Compound & Symmetry & Method & Remark & Result \\
\hline
TiMoCo & P3m1 & optB88-vdW+SOC & another spin order may be lower & net magnetic moment 0.59 μB per formula unit \\
Hf3V7CrAl & P3m1 & DFT-r2SCAN & the magnetic order is undecided & magnetic moment per formula unit 0.00 μB \\
KCuNb3O9 & Pnc2 & r²SCAN+U & the magnetic order is undecided & total magnetic moment per formula unit 0.50 μB \\
CuAl2S4 & Fd-3m & DFT-r2SCAN & the magnetic order is undecided & net magnetic moment 0.00 μB/formula unit \\